When FeNiGe (P21/m) is calculated with r2SCAN, the net magnetization is 0.90 Bohr magnetons per atom.